Simulation summary

orthorhombic BaB₂Se₆ in Cmce, no. 64 was studied in DFT (r2SCAN), where its gap slope with pressure equals -78.8 meV/GPa, its calculated gap slope with log volume equals 1.74 eV, its calculated least direct gap slope with log volume equals 1.83 eV and its hydrostatic bulk modulus equals 22.1 GPa.

Within r²SCAN+rVV10, orthorhombic IBr in Cmcm, no. 63 is found to have a mean electron mass of 1.30 m_e.

SbSCl in C2/m was studied in rVV10, where its lowest optical phonon at the zone centre (negative if imaginary) equals 43.73 cm⁻¹.

Within DFT (r2SCAN), the (010) surface plane of orthorhombic Cs₂SiAs₂ in Ibam, no. 72 is found to have a surface ionization energy of 2.1 eV.

Within r²SCAN+rVV10, monoclinic Cs₃InO₃ in P2₁/c, no. 14 is found to have an isochoric specific heat at 298 K of 0.282 J/(g K).

monoclinic KInP₂O₇ in P2₁/c, no. 14 was studied in DFT (r2SCAN), where its rms displacement at 298 K (P, a) equals 0.086 Å, its rms displacement at 298 K (P, b) equals 0.083 Å, its rms displacement at 298 K (P, c) equals 0.087 Å, its rms displacement at 298 K (O, a) equals 0.117 Å, its rms displacement at 298 K (O, b) equals 0.124 Å and its rms displacement at 298 K (O, c) equals 0.128 Å.

Within DFT (r2SCAN), monoclinic CoRuS₄ in P2₁/c, no. 14 is found to have a quadrupole coupling size (Ru) of 37.0 MHz and a highest NQR line (Ru) of 9.99 MHz.

Within DFT-PBEsol, ScZn5 in F-43m (on the lattice of ScCu5) is found to have a lowest optical phonon at the zone centre (negative if imaginary) of 86.09 cm⁻¹.

Li8O2Br3Cl in Amm2 was studied in PBEsol+D3, where its mean electron mass equals 0.42 m_e.

tetragonal La₂Cu₃Zn₅ in P4̄m2, no. 115 was studied in DFT (r2SCAN), where its mean Bader charge (La) equals 1.51 e, its mean Bader charge (Cu) equals -0.46 e and its mean Bader charge (Zn) equals -0.33 e.

The Hf_Zr-V_Zr complex in m-ZrO₂ was studied in hybrid DFT (HSE06) (remark: Hf_Zr–v_Zr can rearrange into a lower defect; shallow levels aren't counted), where its lowest stable charge equals -4 e.

1L PtTe₂/NbSe₂ was studied in r²SCAN+rVV10, where its unrelaxed work of separation equals 0.360 J/m², its spacing equals 3.24 Å, its work function of the contact equals 5.81 eV and its change of vacuum level on adding the sheet equals -0.958 eV.

NdAuGa3 in I4mm was studied in linear response in r²SCAN, where its electron-phonon coupling λ in r2SCAN equals 0.38.

Within DFT (r2SCAN), Mg3AuIn in Pm-3m is found to have a reflectance (450 nm) of 72 %, a reflectance (550 nm) of 75 %, a reflectance (633 nm) of 81 % and a reflectance (650 nm) of 82 %.

Within DFT (r2SCAN), a neutral V_Ba center in tetragonal Ba₂CaRuO₆ in I4/m, no. 87 (30-atom supercell) (remark: not the ground state) is found to have a density of states within about 0.4 eV of the Fermi level of 0.378 states/eV per atom, a spin polarisation near the Fermi level of 85.62 %, a net spin moment of the cell of 3.999 μB and a largest spin moment on one atom of 1.150 μB.

cubic Fe₃Sn in Pm3̄m, no. 221 was studied in DFT (r2SCAN), where its magnetisation equals 1.65 T and its spin polarisation at Fermi level equals -14 %. As measured, Fe3Sn (P63/mmc) has a saturation magnetisation of 1.48 T (300 K).